When AgAu5Zn (P4/mmm) is calculated with r2SCAN (remark: metallic, and in good metals electrons carry most of the heat), the electronic thermal conductivity from the Wiedemann–Franz law at 300 K is 100 W/mK, the Pugh ratio (K/G) is 7.28, the speed of longitudinal sound waves is 3.08 km/s, the transverse sound velocity is 1.05 km/s, the vm is 1.20 km/s, the θ_Debye is 136 K and the minimal lattice thermal conductivity (k_min) is 0.42 W/mK.
We ran r2SCAN on Mg2Pd (I4/mcm) (remark: metallic, and in good metals electrons carry most of the heat) and found that its electronic thermal conductivity from the Wiedemann–Franz law at 300 K is 81 W/mK, its Pugh ratio (K/G) is 2.14, its speed of longitudinal sound waves is 4.87 km/s, its transverse sound velocity is 2.62 km/s, its vm is 2.92 km/s, its θ_Debye is 327 K and its minimal lattice thermal conductivity (k_min) is 0.80 W/mK.
We ran r2SCAN on C15 Laves phase BaPt2 (remark: metallic, and in good metals electrons carry most of the heat) and found that its electronic thermal conductivity from the Wiedemann–Franz law at 300 K is 25 W/mK, its Pugh ratio (K/G) is 2.83, its speed of longitudinal sound waves is 3.52 km/s, its transverse sound velocity is 1.73 km/s, its vm is 1.94 km/s, its θ_Debye is 209 K and its minimal lattice thermal conductivity (k_min) is 0.51 W/mK.
When D019 Fe3Sn (P63/mmc) is calculated with r2SCAN (remark: metallic, and in good metals electrons carry most of the heat), the electronic thermal conductivity at 300 K from the Wiedemann–Franz law (PBEsol) is 35 W/mK, the Pugh ratio (K/G) is 2.24, the speed of longitudinal sound waves is 4.68 km/s, the transverse sound velocity is 2.47 km/s, the vm is 2.77 km/s, the θ_Debye is 340 K and the minimal lattice thermal conductivity (k_min) is 0.91 W/mK.
We ran r2SCAN on tetragonal AgCu3 (P4/mmm, #123) (remark: metallic, and in good metals electrons carry most of the heat) and found that its electronic thermal conductivity from the Wiedemann–Franz law at 300 K is 300 W/mK, its Pugh ratio (K/G) is 3.20, its speed of longitudinal sound waves is 4.58 km/s, its transverse sound velocity is 2.15 km/s, its vm is 2.42 km/s, its θ_Debye is 307 K and its minimal lattice thermal conductivity (k_min) is 0.90 W/mK.
We ran r2SCAN on rhombohedral Pt3SnSr2 (R-3m, #166) (remark: metallic, and in good metals electrons carry most of the heat) and found that its electronic thermal conductivity from the Wiedemann–Franz law at 300 K is 36 W/mK, its Pugh ratio (K/G) is 2.64, its speed of longitudinal sound waves is 3.74 km/s, its transverse sound velocity is 1.88 km/s, its vm is 2.10 km/s, its θ_Debye is 225 K and its minimal lattice thermal conductivity (k_min) is 0.54 W/mK.
When cubic CRh3Sm (Pm-3m, #221) is calculated with r2SCAN (remark: metallic, and in good metals electrons carry most of the heat), the electronic thermal conductivity from the Wiedemann–Franz law at 300 K is 33 W/mK, the Pugh ratio (K/G) is 2.75, the speed of longitudinal sound waves is 5.37 km/s, the transverse sound velocity is 2.66 km/s, the vm is 2.98 km/s, the θ_Debye is 363 K and the minimal lattice thermal conductivity (k_min) is 0.99 W/mK.
When hexagonal GaN2SZr4 (P-6m2, #187) is calculated with r2SCAN (remark: metallic, and in good metals electrons carry most of the heat), the electronic thermal conductivity from the Wiedemann–Franz law at 300 K is 20 W/mK, the Pugh ratio (K/G) is 1.80, the speed of longitudinal sound waves is 6.60 km/s, the transverse sound velocity is 3.73 km/s, the vm is 4.14 km/s, the θ_Debye is 494 K and the minimal lattice thermal conductivity (k_min) is 1.3 W/mK.
We ran r2SCAN on HfN (P63/mmc) (remark: metallic, and in good metals electrons carry most of the heat) and found that its electronic thermal conductivity from the Wiedemann–Franz law at 300 K is 23 W/mK, its Pugh ratio (K/G) is 1.44, its speed of longitudinal sound waves is 6.20 km/s, its transverse sound velocity is 3.72 km/s, its vm is 4.12 km/s, its θ_Debye is 541 K and its minimal lattice thermal conductivity (k_min) is 1.5 W/mK. Experiment gives HfN (Fm-3m) a Debye temperature of 421 K (calorimetric).
We ran r2SCAN on La2AgZn3Al4 (P-4m2) (remark: metallic, and in good metals electrons carry most of the heat) and found that its electronic thermal conductivity from the Wiedemann–Franz law at 300 K is 40 W/mK, its Pugh ratio (K/G) is 1.62, its speed of longitudinal sound waves is 5.04 km/s, its transverse sound velocity is 2.93 km/s, its vm is 3.25 km/s, its θ_Debye is 355 K and its minimal lattice thermal conductivity (k_min) is 0.82 W/mK.
When rhombohedral V3WZr2 (R-3m, #166) is calculated with r2SCAN (remark: metallic, and in good metals electrons carry most of the heat), the electronic thermal conductivity at 300 K from the Wiedemann–Franz law (PBEsol) is 13 W/mK, the Pugh ratio (K/G) is 4.29, the speed of longitudinal sound waves is 4.63 km/s, the transverse sound velocity is 1.95 km/s, the vm is 2.21 km/s, the θ_Debye is 255 K and the minimal lattice thermal conductivity (k_min) is 0.72 W/mK.
When Zr2Ti2N3 (C2/m) is calculated with r2SCAN (remark: metallic, and in good metals electrons carry most of the heat), the electronic thermal conductivity from the Wiedemann–Franz law at 300 K is 28 W/mK, the Pugh ratio (K/G) is 1.71, the speed of longitudinal sound waves is 7.96 km/s, the transverse sound velocity is 4.56 km/s, the vm is 5.07 km/s, the θ_Debye is 653 K and the minimal lattice thermal conductivity (k_min) is 1.8 W/mK.
When tetragonal Er2Mg2Ru (I4/mmm, #139) is calculated with r2SCAN (remark: metallic, and in good metals electrons carry most of the heat), the electronic thermal conductivity from the Wiedemann–Franz law at 300 K is 64 W/mK, the Pugh ratio (K/G) is 1.71, the speed of longitudinal sound waves is 3.84 km/s, the transverse sound velocity is 2.20 km/s, the vm is 2.45 km/s, the θ_Debye is 256 K and the minimal lattice thermal conductivity (k_min) is 0.57 W/mK.
We ran r2SCAN on trigonal AsS2Y3 (P-3m1, #164) (remark: metallic, and in good metals electrons carry most of the heat) and found that its electronic thermal conductivity from the Wiedemann–Franz law at 300 K is 28 W/mK, its Pugh ratio (K/G) is 1.63, its speed of longitudinal sound waves is 5.76 km/s, its transverse sound velocity is 3.35 km/s, its vm is 3.71 km/s, its θ_Debye is 393 K and its minimal lattice thermal conductivity (k_min) is 0.87 W/mK.
When hexagonal Cu4PdSr (P-6m2, #187) is calculated with r2SCAN (remark: metallic, and in good metals electrons carry most of the heat), the electronic thermal conductivity from the Wiedemann–Franz law at 300 K is 86 W/mK, the Pugh ratio (K/G) is 2.53, the speed of longitudinal sound waves is 4.47 km/s, the transverse sound velocity is 2.27 km/s, the vm is 2.55 km/s, the θ_Debye is 300 K and the minimal lattice thermal conductivity (k_min) is 0.78 W/mK.
When La2Pd2SiAs (P-6m2) is calculated with r2SCAN (remark: metallic, and in good metals electrons carry most of the heat), the electronic thermal conductivity from the Wiedemann–Franz law at 300 K is 17 W/mK, the Pugh ratio (K/G) is 2.64, the speed of longitudinal sound waves is 4.50 km/s, the transverse sound velocity is 2.26 km/s, the vm is 2.54 km/s, the θ_Debye is 267 K and the minimal lattice thermal conductivity (k_min) is 0.63 W/mK.